DFT results

La2GaSi2Ge (space group P-6m2) was studied in DFT-r2SCAN, where its resistivity times mean free path, ρλ (along c) equals 18.92 10⁻¹⁶ Ω m².

AlPO4(10-10) (P3_121) deposited on GeO2(10-10) (P3_121) was studied in r²SCAN+rVV10, where its shortest distance across equals 1.69 Å.